* crystal of SnS grown at anion share 1 and a temperature of 375 °C, with sodium doping of 10^18.8 per cm³: VASP (PBEsol with hybrid band edges) log10 of the holes per cm³ 18.93, log10 of the solubility per cm³ 19.94, supersaturation -0.305 eV